Calculated properties

tetragonal MnNa2OF4 (P4/m); r2SCAN+U; unit-cell volume: 105.8 Å³; number of atoms in the cell: 8; volume per atom: 13.22 Å³
scheelite-type LuAsO4; r2SCAN; unit cell volume: 268.8 Å³; number of formula units Z: 4; volume per atom: 11.20 Å³
Fe3Ni2Cu (C2); r2SCAN; cell volume V: 136.8 Å³; number of atoms in the cell: 12
hexagonal Bi2RuZr6 (P-62m); r2SCAN; unit cell volume: 203.2 Å³; number of atoms in the cell: 9; volume per atom: 22.58 Å³
trigonal W8Se11S14 (P-3); r2SCAN+rVV10; conventional cell volume: 682.8 Å³; number of formula units Z: 1
trigonal Cu7Ni5 (P3m1); MEAM (force field); conventional cell volume: 137.1 Å³; number of atoms in the cell: 12; volume per atom: 11.42 Å³
monoclinic Sb4FeAl7O18 (P2); PBE+U; unit cell volume (30 atoms): 370.5 Å³
orthorhombic Sn3GeO8 (Immm); rigid-ion Morse (force field); unit-cell volume (24 atoms): 271.4 Å³
hexagonal Pd3YbB2 (P6/mmm); PBEsol; volume of the conventional unit cell (Z = 1): 79.72 Å³
hexagonal RhPt (P-6m2); HSE06; cell volume (Z = 1): 28.96 Å³
monoclinic Sn4Zn2Ba3 (C2/m); PBEsol; unit cell volume: 567.0 Å³; number of atoms in the cell: 18; volume per atom: 31.50 Å³
monoclinic SnCaSiO5 (C2/c); PBE; volume of the conventional unit cell: 406.1 Å³; number of formula units Z: 4